Computed values

r2SCAN+U run on tetragonal Sr₂IrVO₆ (space group I4/m) finished: total spin moment per formula unit = 0.00 μB
r²SCAN run on cubic LiCu₃HfSe₄ (space group P4̄3m) finished: total magnetic moment = 0.00 μB per formula unit